C14H13N5O2S (P-1) by r2SCAN+rVV10 -> mh at 15° to [001] 24 m_0, mh* (21° from b*) 47 m_0
triclinic Ag2AuCl6Zn (P1) by r2SCAN+rVV10 -> mh at 2° to [001] 5.6 m_0, hole effective mass along a direction 11° from [110] 31 m_0
monoclinic Cl8Pb2RbY (P2/m) by r2SCAN+rVV10 -> effective mass of holes at 10° to the ab-plane normal 1.3 m_0, m* of holes at 10° from the a-axis 3.0 m_0, mh* along b 4.3 m_0
monoclinic CsNaTe2Zn (C2/c) by r2SCAN+rVV10 -> m* of holes at 10° from the a-axis 0.47 m_0, mh* along b 1.2 m_0, effective mass of holes at 10° to the ab-plane normal 1.9 m_0
triclinic C9H10N4O (P-1) by r2SCAN+rVV10 -> hole effective mass along a direction 14° from [10−1] 3.3 m_0, hole effective mass along a direction 17° from [1−11] 6.8 m_0
monoclinic ordered ZnTe0.5S0.5 (Cm) by r2SCAN meta-GGA -> mh* along b 0.16 m_0, effective mass of holes at 22° to the ab-plane normal 1.1 m_0, m* of holes at 22° from the a-axis 12 m_0
tetragonal O4SnV (I41md) by r2SCAN+U -> hole effective mass in the ab plane 7.5 m_0, effective hole mass along the crystallographic c axis 7.3 m_0
monoclinic C7H7Cl2N (P21/c) by r2SCAN+rVV10 -> mh* along b 2.1 m_0, mh at 2° to [001] 12 m_0, hole effective mass at 2 degrees from the direction perpendicular to the bc plane 32 m_0
NaPb2AcS4 (I4/mmm) by r2SCAN+rVV10 -> hole effective mass in the ab plane 0.17 m_0, effective hole mass along the crystallographic c axis 0.22 m_0
monoclinic Ca3Co2O6 (C2/c) by r2SCAN+U -> hole effective mass along a direction 5° from [101] 2.7 m_0, hole effective mass along a direction 13° from [10−1] 4.2 m_0, mh* along b 30 m_0
ScVNi2Sn2 (Pmn21) by r2SCAN meta-GGA -> a-axis hole effective mass 0.84 m_0, effective hole mass along the crystallographic c axis 1.7 m_0, mh* along b 6.6 m_0
orthorhombic Fe2ORaS2 (Pmmn) by r2SCAN meta-GGA -> a-axis hole effective mass 6.9 m_0, mh* along b 20 m_0, effective hole mass along the crystallographic c axis 21 m_0
rhombohedral HfHgS2 (R3m) by r2SCAN+rVV10 -> hole effective mass in the ab plane 0.58 m_0, effective hole mass along the crystallographic c axis 16 m_0
CsFeCr2O8 (C2/m) by r2SCAN+U -> mh* along b 2.1 m_0, a-axis hole effective mass 3.4 m_0
Ba8Ti3Nb4O24 (P3m1) by r2SCAN meta-GGA -> hole effective mass in the ab plane 2.6 m_0
orthorhombic strontium gallium sulfide (Cccm) by r2SCAN meta-GGA -> mh* along b 0.60 m_0, a-axis hole effective mass 1.3 m_0, effective hole mass along the crystallographic c axis 1.7 m_0
trigonal Br6HgPbPu (P312) by r2SCAN+rVV10 -> hole effective mass in the ab plane 3.8 m_0, effective hole mass along the crystallographic c axis 3.9 m_0
rhombohedral O6RhSr3Tb (R-3c) by r2SCAN meta-GGA -> hole effective mass in the ab plane 4.6 m_0, effective hole mass along the crystallographic c axis 5.2 m_0
rhombohedral B2EuO6Sc (R-3) by r2SCAN meta-GGA -> hole effective mass in the ab plane 2.2 m_0, effective hole mass along the crystallographic c axis 3.1 m_0
monoclinic O4TaTi (Pc) by r2SCAN+U -> m* of holes at 19° from the a-axis 5.1 m_0, mh* along b 5.4 m_0, effective mass of holes at 19° to the ab-plane normal 14 m_0
orthorhombic C13H8N2O5 (Fdd2) by r2SCAN+rVV10 -> effective hole mass along the crystallographic c axis 24 m_0
orthorhombic BeLuRbSe3 (Cmcm) by r2SCAN+rVV10 -> a-axis hole effective mass 0.22 m_0, effective hole mass along the crystallographic c axis 2.5 m_0, mh* along b 4.0 m_0
monoclinic Au2O16S4Sr (C2/m) by r2SCAN meta-GGA -> mh* along b 3.6 m_0
monoclinic La4MgTe7 (Cm) by r2SCAN+rVV10 -> effective mass of holes at 2° to the ab-plane normal 0.27 m_0, m* of holes at 2° from the a-axis 1.3 m_0, mh* along b 1.4 m_0
CsNpTe2Cl (P21/m) by r2SCAN+rVV10 -> effective hole mass along the crystallographic c axis 1.3 m_0, mh* along b 5.3 m_0
trigonal CsO8PaV2 (P-3m1) by r2SCAN meta-GGA -> hole effective mass in the ab plane 2.8 m_0, effective hole mass along the crystallographic c axis 4.5 m_0
tetragonal F5GeRb (P4/mmm) by r2SCAN meta-GGA -> hole effective mass in the ab plane 3.4 m_0
triclinic C12H11N3O7 (P-1) by r2SCAN+rVV10 -> mh* (4° from b*) 8.7 m_0, m* of holes at 2° from the a-axis 15 m_0
monoclinic Ag2CdSe3SiTe (Cm) by r2SCAN+rVV10 -> mh* along b 0.36 m_0, m* of holes at 5° from the a-axis 1.9 m_0, effective mass of holes at 5° to the ab-plane normal 3.1 m_0
PbFe2V2O8F2 (C2/m) by r2SCAN+U -> effective mass of holes at 17° to the ab-plane normal 1.8 m_0, m* of holes at 17° from the a-axis 3.8 m_0, mh* along b 6.9 m_0
tetragonal silver yttrium double molybdate (I-4m2) by r2SCAN meta-GGA -> hole effective mass in the ab plane 2.4 m_0, effective hole mass along the crystallographic c axis 2.6 m_0
monoclinic potassium dioxodithiomolybdate (C2/c) by r2SCAN+rVV10 -> effective hole mass along the crystallographic c axis 1.1 m_0, mh* along b 1.4 m_0